Computed values

r2SCAN+U gives beta-dinickel diphosphate a magnetic moment per formula unit of 0.00 μB.
DFT (r2SCAN) gives monoclinic Y6Si2C (P21/c, No. 14) a magnetic moment per formula unit of 3.37 μB.